{"formula": "NiLaGe", "sg": "I41md", "xc": "DFT (r2SCAN)", "mean Bader charge (La) [e]": 1.51, "mean Bader charge (Ni) [e]": -0.60, "mean Bader charge (Ge) [e]": -0.91}
{"formula": "InTlF2", "sg": "P4mm", "xc": "r2SCAN+rVV10", "mean Bader basin volume (Tl) [Å³]": 28.7, "mean Bader basin volume (In) [Å³]": 24.2, "mean Bader basin volume (F) [Å³]": 13.9}
{"formula": "Fe2BaC2", "sg": "I4/mmm", "case": "+3% biaxial strain in the (001) plane, other dimensions held", "xc": "SOGGA", "lowest optical phonon at the zone centre (negative if imaginary) [cm⁻¹]": 85.32}
{"formula": "Ag2CsI3", "sg": "Immm", "xc": "DFT (LDA)", "formation energy [eV/atom]": -0.9}
{"formula": "P4/mbm Hf3Si2(111) on P4/nmm AgLaOS(103)", "xc": "r2SCAN+rVV10", "shortest distance across [Å]": 2.03, "interface dipole [eV]": 0.12}
{"formula": "Sn2GaMg", "sg": "Cmmm", "xc": "DFT (r2SCAN)", "width of hyperbolic range [eV]": 0.00, "mean interband ε2 from 800 to 2500 nm": 64}
{"formula": "Ba8MgGa2", "sg": "Imm2", "xc": "DFT (r2SCAN)", "plasma frequency [eV]": 1.22, "rms Fermi velocity [×10⁵ m/s]": 2.05, "resistivity times mean free path [×10⁻¹⁶ Ω m²]": 72.9, "lowest plasma frequency [eV]": 1.08, "highest plasma frequency [eV]": 1.34, "resistivity times mean free path along best axis [×10⁻¹⁶ Ω m²]": 61.9}
{"formula": "SbCl3", "sg": "Pnma", "xc": "r2SCAN+rVV10", "elastic constant (C44) [GPa]": 8.5, "elastic constant (C55) [GPa]": 9.3, "elastic constant (C66) [GPa]": 11.5}
{"formula": "Hf(10-10) on an As2Te3(100) substrate", "xc": "r2SCAN+rVV10", "remark": "this method failed a lab check: work of separation", "work of separation [J/m²]": 2.83}
{"formula": "Ag3Te2Se4", "sg": "C2/m", "xc": "r2SCAN+rVV10", "states at Fermi level with spin-orbit coupling [per eV per atom]": 0.33}
{"formula": "In2(C2O4)3·6H2O", "sg": "P21/c", "xc": "r2SCAN+rVV10", "volume [Å³/atom]": 9}
{"formula": "BeO", "sg": "P63/m", "case": "at 300 K", "xc": "DFT (r2SCAN)", "median speed (heat carriers along the worst direction) [km/s]": 5.0, "median lifetime (heat carriers along the worst direction) [ps]": 33}
{"formula": "BiPdTi", "sg": "I4/mmm", "xc": "DFT (r2SCAN)", "shear modulus [GPa]": 25.8, "Young's modulus [GPa]": 70.5, "Poisson ratio": 0.37, "density [g/cm³]": 9.93, "hydrostatic bulk modulus [GPa]": 89.4, "universal anisotropy index": 3.9}
{"formula": "Lu2MgSiO6", "sg": "R-3", "xc": "PET-OMat-S (machine-learned potential)", "volume [Å³/atom]": 10}
{"formula": "CrCu3Tl2F12", "sg": "C2/m", "xc": "r2SCAN+U", "electrons per atom (filled shells, Cr 3d)": 3.7, "band centre from the valence band top (filled shells, Cr 3d) [eV]": -3.37, "electrons per atom (filled shells, F 2p)": 5.6, "band centre from the valence band top (filled shells, F 2p) [eV]": -3.20}
{"formula": "Pm-3m AuZn(110) on Cmc21 Ge2ON2(110)", "xc": "r2SCAN+rVV10 with HSE06 band edges", "remark": "this method failed a lab check: a barrier's change between two metals on one substrate", "electron barrier [eV]": 1.70, "hole barrier [eV]": 2.75}